crystal, method, result
P6/mmm FeSn(10-10) on Fm-3m Xe(100), r2SCAN+rVV10, minimum interfacial distance 3.65 Å; interface dipole Δ 0.409 eV
Pm-3n W(100) on Fm-3m CdO(100), r2SCAN+rVV10, minimum interfacial distance 1.95 Å; interface dipole Δ 1.50 eV
Im-3m W(100) on P63mc GaN(10-10), r2SCAN+rVV10, minimum interfacial distance 2.02 Å; interface dipole Δ -0.265 eV
Nb₃Al₂C(100)/NaI(100) interface, r2SCAN+rVV10, minimum interfacial distance 2.46 Å; interface dipole Δ 1.22 eV
I4/mcm CuAl2(101) on R-3m NaRhO2(10-14), r2SCAN+rVV10, minimum interfacial distance 1.77 Å; interface dipole Δ 1.56 eV
Pm-3m TiIr3(100) on Pnma MoO3(100), r2SCAN+rVV10, minimum interfacial distance 2.14 Å; interface dipole Δ -1.45 eV
MgAl₂O₄(100)/Cu₂HgGeS₄(001) interface, r2SCAN+rVV10, minimum interfacial distance 1.90 Å
LuPd(100)/LiCl(100) interface, r2SCAN+rVV10, minimum interfacial distance 2.65 Å; interface dipole Δ 1.33 eV
Pnma NiSi(001) on Fm-3m YN(100), r2SCAN+rVV10, minimum interfacial distance 1.82 Å; interface dipole Δ 1.75 eV
TaC(100)/ScPO₄(110) interface, r2SCAN+rVV10, minimum interfacial distance 2.21 Å; interface dipole Δ -0.51 eV
PaN(111)/SiC₂N₄(111) interface, r2SCAN+rVV10, minimum interfacial distance 2.36 Å; interface dipole Δ -0.436 eV
"TiO(201̄)/SrS(100) interface, coincidence cell 2", r2SCAN+rVV10, minimum interfacial distance 2.59 Å; interface dipole Δ 0.172 eV